According to EAM (force field), Ni3Fe in I4/mmm has a unit-cell volume of 83.99 Å³ and a number of atoms in the cell of 8.

According to r2SCAN, Li2IrTeSe5 in Pmn21 has a conventional cell volume of 393.7 Å³ and a number of atoms in the cell of 18.